Crystal  Space group  Case  Theory  Result
tetragonal barium strontium titanium oxide (BaSrTiO$_{4}$)  I4mm  -  r2SCAN  n$_{o}$ 2.175; refractive index for polarisation parallel to the c-axis 2.125
orthorhombic intermetallic YHfAg$_{6}$  Pmm2  -  r2SCAN  resistivity–mean free path product along the worst axis 23.5 ×10⁻¹⁶ Ω m²
rhombohedral hafnium zirconium nitride (Hf$_{2}$ZrN$_{2}$)  R$\bar{3}$m  -  HSE06, intrinsic part, bands filled at 300 K  HSE06 SHC -499 ħ/e S/cm; HSE06 spin Hall conductivity with spin polarization parallel to the spin current 133 ħ/e S/cm
Sc4C3  I-43d  C 1s core level, reference: graphite, in space group 194  r2SCAN  binding energy below the valence band edge 281.50 eV; core-electron binding energy shift (ΔCEBE) -2.90 eV; core-level shift excluding final-state screening -1.71 eV; final-state contribution to the core-level shift -1.19 eV
PbHBrF2  P21/m  -  r2SCAN  E above hull 19 meV atom⁻¹; cohesive energy E$_{c}$ 3.40 eV/atom; ρ 6.46 g/cm³; formation energy with SOC -1.686 eV/atom
zircon-type EuCrO$_{4}$  -  600 K  r2SCAN  lattice thermal conductivity κ$_{L}$ of an individual 100 nm crystallite along the a axis 2.2 W/(m K); lattice thermal conductivity along the b axis within a single 100 nm grain 2.2 W/(m K); c-axis κ$_{ph}$ within one 100 nm crystallite 2.7 W/(m K)
rhombohedral intermetallic Zr$_{3}$Ni$_{8}$Cu  R3m  -  r2SCAN  N_4d(E$_{F}$) of Zr in states/(eV·Zr atom) 0.65; N_3d(E$_{F}$) of Ni in states/(eV·Ni atom) 0.62; N_3d(E$_{F}$) of Cu in states/(eV·Cu atom) 0.079
RhMnSe4  C2/m  -  rev-vdW-DF2  density of electronic states g(E) within roughly 0.2 eV on either side of the Fermi level 0.487 states/eV per atom; spin polarization near the Fermi level 3.89 %; highest spin magnetic moment among all atomic sites 2.859 Bohr magnetons
PdAu3In  Cmcm  -  r2SCAN  bulk elastic modulus 141 GPa
orthorhombic cadmium beryllium selenide (CdBeSe$_{2}$)  Pna2$_{1}$  -  r2SCAN with HSE06 band edges  p-type pinning level above the valence band edge -0.38 eV; n-type Fermi-level limit below the conduction band edge 0.22 eV
rubidium thallium rhodium fluoride RbTlRhF6  P312, #149  -  r2SCAN  density of states effective mass for electrons 9.8 m_0; N$_{C}$ (300 K) 7.7e+20 cm⁻³; gap to the next-higher conduction band in the same spin channel 2.30 eV; hole effective mass 22 m_0; density of states effective mass of holes 26 m_0; valence band effective density of states N$_{v}$ at 300 K 3.3e+21 cm⁻³
hexagonal strontium manganese nitride (Sr$_{6}$MnN$_{5}$)  P6$_{3}$/mcm  600 K  r2SCAN  frequency at 50% cumulative lattice thermal conductivity for 100 nm grains 56 cm⁻¹; frequency at 90% cumulative lattice thermal conductivity for 100 nm grains 171 cm⁻¹